Computed values

According to HISS+SOC, Sc$_{2}$HfInC in #123 (ε_[110] = +1.5%, uniaxial) has a density of states within about 0.2 eV of the Fermi energy of 0.321 states/eV per atom, a strain energy per atom of 2.938 meV atom⁻¹ and a uniaxial stress (tension positive) of 3.378 GPa.

At the r2SCAN level, ZrW$_{2}$NbC$_{4}$ in #12 shows a density of states within about 0.2 eV of the Fermi energy of 0.246 states/eV per atom.

At the PBEsol level, CuInPbTe$_{3}$Se in #1 shows a density of states within about 0.2 eV of the Fermi energy of 0.288 states/eV per atom.

At the r2SCAN level, Ba$_{2}$TaO$_{4}$ in #139 (uniaxially strained by +1.6% along [001], zero transverse strain) shows a density of states within about 0.2 eV of the Fermi energy of 0.313 states/eV per atom, a strain energy per atom of 2.513 meV atom⁻¹ and a uniaxial stress (tension positive) of 2.937 GPa.

According to LDA, C15 ScCo$_{2}$ (FM state) has a density of states within about 0.2 eV of the Fermi energy of 1.261 states/eV per atom and a maximum site-projected spin moment of 0.002 Bohr magnetons.

At the HSE06 level, Si3C in Imm2 shows a density of states within about 0.2 eV of the Fermi energy of 0.051 states/eV per atom.

According to r2SCAN, Co$_{3}$Si in #221 has a density of states within about 0.2 eV of the Fermi energy of 0.796 states/eV per atom, a mean Fermi speed of 3.421 10⁵ m/s, a spin polarization P close to the Fermi level of -44.31 % and a maximum site-projected spin moment of 1.580 Bohr magnetons.

At the AM05 level, WAu$_{5}$ in #65 shows a density of states within about 0.2 eV of the Fermi energy of 0.791 states/eV per atom.

According to PBEsol, Hf$_{2}$GaN in #166 (ε_[11$\bar{2}$0] = -0.5%, uniaxial) has a density of states within about 0.2 eV of the Fermi energy of 0.346 states/eV per atom, a mean Fermi speed of 5.171 10⁵ m/s, a strain energy per atom of 0.300 meV atom⁻¹ and a uniaxial stress (tension positive) of -1.216 GPa.

According to LDA, CsCl-type AlY has a density of states within about 0.2 eV of the Fermi energy of 0.362 states/eV per atom and a mean Fermi speed of 5.337 10⁵ m/s.

At the HSE06 level, TaVMo in #74 shows a density of states within about 0.2 eV of the Fermi energy of 0.363 states/eV per atom.

At the N12 level, K$_{2}$ZrTaS$_{6}$ in #225 shows a density of states within about 0.2 eV of the Fermi energy of 0.379 states/eV per atom, a Voigt–Reuss–Hill shear modulus of 39.16 GPa, a Young's modulus E in the Hill approximation of 100.7 GPa, an elastic modulus C$_{11}$ of 174.5 GPa, an elastic modulus C$_{12}$ of 29.91 GPa and an elastic modulus C$_{44}$ of 25.32 GPa.